Computed values

Li2Ba2ThS5 (#12), (100) surface, 12.0 Å thick film by HSE -> computed direct gap E_g,dir 2.920 eV